{"formula": "MgSeO4·3H2O", "sg": "P213", "xc": "r2SCAN", "cell volume V (60 atoms) [Å³]": 577.8, "volume per atom [Å³]": 9.630}
{"formula": "tetragonal ScTi₄Ir₅", "sg": "P4/mmm, no. 123", "xc": "r2SCAN", "cell volume V (Z = 1) [Å³]": 152.4}